Computed values

r2SCAN gives B2 Co2 Nd1 (I4/mmm) a real part of the relative permittivity at 633 nm of 2.3 and an ε$_2$ at 633 nm of 18. r2SCAN gives triclinic BaZnGa (P$\bar{1}$, no. 2) a real part of the relative permittivity at 633 nm of 5.3 and an ε$_2$ at 633 nm of 17. r2SCAN gives orthorhombic V$_4$NiGa (Cmmm, no. 65) a real part of the relative permittivity at 633 nm of -1.8 and an ε$_2$ at 633 nm of 22. r2SCAN gives orthorhombic Y$_2$Zn$_3$Ge$_4$ (Cmce, no. 64) a real part of the relative permittivity at 633 nm of -1.4 and an ε$_2$ at 633 nm of 26. r²SCAN+rVV10 predicts that orthorhombic SrPtBi$_3$ (Pmn2$_1$, no. 31) has a real part of the relative permittivity at 633 nm of 0.64 and an ε$_2$ at 633 nm of 17. r2SCAN predicts that Ni3Rh4Si (I4/mmm) has a real part of the relative permittivity at 633 nm of -7.5 and an ε$_2$ at 633 nm of 26. r²SCAN+rVV10 predicts that tetragonal Ba$_2$Rh$_2$SnSi (P4mm, no. 99) has a real part of the relative permittivity at 633 nm of -0.13 and an ε$_2$ at 633 nm of 11. r2SCAN gives tetragonal Pd$_2$PtZn$_3$ (P4/mmm, no. 123) a real part of the relative permittivity at 633 nm of -5.3 and an ε$_2$ at 633 nm of 12. r2SCAN gives C15b YbCu$_4$In a real part of the relative permittivity at 633 nm of 12 and an ε$_2$ at 633 nm of 36. r2SCAN gives monoclinic Ca$_3$Ge$_2$N$_2$ (P2$_1$/m, no. 11) a real part of the relative permittivity at 633 nm of 8.5 and an ε$_2$ at 633 nm of 2.5. r2SCAN gives HfMoIr6 (P4/mmm) a real part of the relative permittivity at 633 nm of 7.7 and an ε$_2$ at 633 nm of 44. r2SCAN predicts that SrPd4CuSn2 (R-3m) has a real part of the relative permittivity at 633 nm of -5.9 and an ε$_2$ at 633 nm of 10. r2SCAN gives hexagonal Ti$_5$CuSb$_3$ (P6$_3$/mcm, no. 193) a real part of the relative permittivity at 633 nm of -1.2 and an ε$_2$ at 633 nm of 17. r2SCAN predicts that orthorhombic BaRhAl$_4$ (Pmma, no. 51) has a real part of the relative permittivity at 633 nm of 2.9 and an ε$_2$ at 633 nm of 16. r2SCAN predicts that Ag3TeSe (R32) has a real part of the relative permittivity at 633 nm of 3.7 and an ε$_2$ at 633 nm of 3.6. r2SCAN gives monoclinic HfTiNb (C2/m, no. 12) a real part of the relative permittivity at 633 nm of -4.4 and an ε$_2$ at 633 nm of 19.